Calculated properties

Crystal & Theory & Shortest nearest-neighbour distance across the interface [Å] & Interface dipole potential step ΔV [eV] \\
\hline
Pmmn Cu₃Sn(021)/Pm3̄m Na₃OCl(100) junction & r2SCAN+rVV10 & 1.96 & 2.44 \\